IrSc8Sn2 (No. 12) / r²SCAN / states at the Fermi level per eV per atom of its element (Sc 3d) 0.81 / states at the Fermi level per eV per atom of its element (Ir 5d) 0.15 / states at the Fermi level per eV per atom of its element (Sn 5s) 0.008 / states at the Fermi level per eV per atom of its element (Sn 5p) 0.12